DFT results

Q: What does isotropic Eliashberg theory in r2SCAN give for ThCr2Si2-type ScCo₂Si₂?
A: The T_c (iso. Eliashberg, r2SCAN, incl. any SOC correction) is 0.0 K.

Task: estimate the Eliashberg theory (on r2SCAN's linear response, with PBEsol's spin-orbit correction) result for Mg₄Pt₃H₄ (space group I4/mmm) (spin-orbit: if heavy).
Answer: T_c (iso. Eliashberg, r2SCAN, incl. any SOC correction) 0.2 K, anisotropic Eliashberg T_c (r2SCAN, with any spin-orbit correction) 0.4 K, electron-phonon coupling constant λ 0.38, logarithmic average phonon frequency ω_log 19.7 meV, Sommerfeld coefficient γ (r2SCAN, SOC-corrected where applicable) 7.92 mJ/(mol K²) and defect-free London length λ_L calculated with r2SCAN, including the spin-orbit correction if any 47 nm

Task: estimate the isotropic Eliashberg theory in r2SCAN result for α-titanium silicocarbide.
Answer: T_c (iso. Eliashberg, r2SCAN, incl. any SOC correction) 0.2 K